Q: What does r2SCAN meta-GGA give for rhombohedral LaS8Ti4 in #166?
A: The E_f is -1.76 eV atom⁻¹.

Q: What does r2SCAN, corrected for spin-orbit coupling give for cubic Al6Ca4O16W in #217?
A: The E_f is -3.17 eV atom⁻¹.

Q: What does r2SCAN+rVV10 give for tetragonal HgMgSe2 in #122?
A: The E_f is -0.82 eV atom⁻¹.

Q: What does optB88-vdW give for Cu3Al3SeS5 in P31m (remark: doubtful: it includes the strain energy of another functional's geometry)?
A: The E_f is -0.85 eV atom⁻¹.

Task: estimate the r2SCAN meta-GGA result for trigonal AgAu2Ga2Sr in #164.
Answer: E_f -0.50 eV atom⁻¹

Task: estimate the DFT (PBEsol) result for tetragonal Co2GaLiO4 in #121.
Answer: E_f -1.30 eV atom⁻¹

Task: estimate the MS2 result for KMg4As3 in R-3m.
Answer: E_f -0.69 eV atom⁻¹

Q: What does r2SCAN+rVV10 give for monoclinic Al2Cl8Cu in #14?
A: The E_f is -1.54 eV atom⁻¹.